Simulation summary

According to r²SCAN+U, Li₄BaCu₃F₁₂ (space group Im-3) has a volume of the unit cell of 426.8 Å³ and a number of formula units Z of 2. According to r²SCAN, Ga2GeTe (space group I-42d) has a volume of the unit cell (16 atoms) of 424.3 Å³. At the r²SCAN level, Mg₅Pd₄Al (space group P4/mmm) shows a volume of the unit cell of 162.7 Å³ and a number of atoms in the cell of 10. At the r²SCAN level, Ir2MoAl (space group P4/mmm) shows a volume of the unit cell (4 atoms) of 56.36 Å³ and a volume per atom of 14.09 Å³. According to GGA-PBEsol, WNbMo₆ (space group Amm2) has a volume of the unit cell of 249.6 Å³ and a number of formula units Z of 2. At the GGA-PBEsol level, W₂Mo₂Ge₃Si₅ (space group Pm) shows a volume of the unit cell of 167.2 Å³ and a number of atoms in the cell of 12. According to SevenNet-l3i5 (machine-learned potential), CaSrHf₂O₆ (space group Amm2) has a volume of the unit cell (20 atoms) of 273.0 Å³. At the r²SCAN+rVV10 level, Sb2Te3 (space group C2/m) shows a volume of the unit cell of 665.6 Å³ and a number of atoms in the cell of 20. At the GFN1-xTB (tight binding) level, Ga₄PAs₂Sb (space group Pmm2) shows a volume of the unit cell of 197.8 Å³ and a number of formula units Z of 1. At the GGA-PBE level, Sn14GeC (space group F-43m) shows a volume of the unit cell of 2103 Å³ and a number of formula units Z of 4. At the MACE-MPA-0 (machine-learned potential) level, PbSiGe₂ (space group P3m1) shows a volume of the unit cell of 107.6 Å³, a number of atoms in the cell of 4 and a volume per atom of 26.90 Å³. According to r²SCAN, GaS (gallium(II) sulfide) (space group I4/mcm) has a volume of the unit cell of 338.7 Å³ and a number of formula units Z of 8. According to GGA-PBEsol, WHfTiVO8 (space group P2) has a volume of the unit cell (Z = 1) of 146.6 Å³. According to Stillinger-Weber (force field), Cd₂Zn₂Te₃Se (space group R3m) has a volume of the unit cell (hexagonal axes) of 709.4 Å³, a number of formula units Z of 3 and a volume per atom of 29.56 Å³. At the GAM level, Zr2Ga (space group P63/mmc) shows a volume of the unit cell of 121.6 Å³ and a number of atoms in the cell of 6. At the GGA-PBEsol level, La₂ZnSn (space group Pmm2) (remark: doubtful: two programs disagree under PBEsol) shows a volume of the unit cell (4 atoms) of 110.1 Å³ and a volume per atom of 27.53 Å³. According to r²SCAN, ilmenite (ferrous titanate) has a volume of the unit cell (hexagonal axes, 30 atoms) of 307.8 Å³. At the r²SCAN+rVV10 level, Sr₃SnS₄ (space group Pmmm) shows a volume of the unit cell (Z = 1) of 212.9 Å³. At the GGA-PBE level, Al₂SeS (space group Pmn2₁) shows a volume of the unit cell of 203.1 Å³ and a number of atoms in the cell of 8. At the GGA-PBEsol level, Mg₂Cd₄ZnSe₇ (space group R3m) shows a volume of the unit cell (hexagonal axes, Z = 3) of 1121 Å³. At the HISS level, Nb₂BAs (space group P6₃/mmc) shows a volume of the unit cell of 116.2 Å³ and a number of formula units Z of 2. According to r²SCAN, CaY(BO₃)₂ (space group R-3) has a volume of the unit cell (hexagonal axes) of 369.0 Å³, a number of atoms in the cell of 30 and a volume per atom of 12.30 Å³. At the optB86b-vdW level, TiIn2 (space group P6/mmm) shows a volume of the unit cell (3 atoms) of 62.19 Å³. At the r²SCAN level, Ga₃PAsSb (space group Cm) shows a volume of the unit cell (Z = 2) of 284.5 Å³. According to GGA-PBEsol, YAgCuPb (space group F-43m) has a volume of the unit cell of 322.0 Å³ and a number of formula units Z of 4. At the GGA-PBE level, Al₃SbAs₂ (space group P3m1) shows a volume of the unit cell of 153.8 Å³ and a number of atoms in the cell of 6. According to mBEEF, CrB-type scandium monosilicide has a volume of the unit cell of 144.4 Å³ and a number of atoms in the cell of 8. According to MACE-MPA-0 (machine-learned potential), TaHfMoC3 (space group P3m1) has a volume of the unit cell (Z = 1) of 67.88 Å³. According to r²SCAN, MnCo₂ (space group P-3m1) has a volume of the unit cell of 69.78 Å³ and a number of formula units Z of 2. According to r²SCAN, HfTi₂Ni₂Pd₂As₄ (space group Pm) has a volume of the unit cell (11 atoms) of 176.0 Å³. At the GGA-PBEsol level, cesium silver antimony chloride double perovskite (space group Fm-3m) shows a volume of the unit cell (40 atoms) of 1180 Å³. At the PET-OMAD-S (machine-learned potential) level, LaLi₄In (space group Cmmm) shows a volume of the unit cell of 265.7 Å³ and a number of atoms in the cell of 12.